{"formula": "2H-silicon carbide", "sg": "P6_3mc", "xc": "DFT-PBEsol", "c33 [GPa]": 546.0, "c44 [GPa]": 150.1, "Poisson's ratio (Voigt–Reuss–Hill average)": 0.175, "empirical-model Hv [GPa]": 27.89, "longitudinal sound speed in the polycrystalline material [km s⁻¹]": 12.07, "aggregate shear-wave velocity VS [km s⁻¹]": 7.573, "experiment": "SiC (phase not stated): Poisson's ratio = 0.16 (ceramic, hot pressed), Knoop hardness = 24.52 GPa (CVD), transverse speed of sound = 7.57 km/s (typical polycrystalline ceramic, density 3.16 g/cm3); SiC (α, P63mc): longitudinal speed of sound = 12.06 km/s (ceramic, 1% voids, 3.177 g/cm3)"}